Task: estimate the r2SCAN+U result for the barium titanium rhenium oxide Ba₅Ti₈ReO₂₃ [No. 1].
Answer: formation enthalpy -3.22 eV atom⁻¹

Q: What does r²SCAN give for intermetallic PtLiZn [No. 107]?
A: The formation enthalpy is -0.52 eV atom⁻¹.

Q: What does HSE06 give for LaCuGa2Al4 [P4/mmm]?
A: The formation enthalpy is -0.44 eV atom⁻¹.

Q: What does SevenNet-l3i5 (machine-learned potential) give for intermetallic Ag₂Al [No. 15]?
A: The formation enthalpy is -0.08 eV atom⁻¹.

Q: What does r2SCAN+rVV10 give for the bismuth gallium titanium sulfide BiGaTiS₅ [No. 14]?
A: The formation enthalpy is -0.87 eV atom⁻¹.

Q: What does MACE-MPA-0 (machine-learned potential) give for intermetallic V₂MoCr [No. 216]?
A: The formation enthalpy is -0.07 eV atom⁻¹.

Task: estimate the r²SCAN result for intermetallic HfV₄W [No. 216].
Answer: formation enthalpy -0.03 eV atom⁻¹

Task: estimate the r²SCAN result for Ti₄BTe₂ [No. 87].
Answer: formation enthalpy -0.71 eV atom⁻¹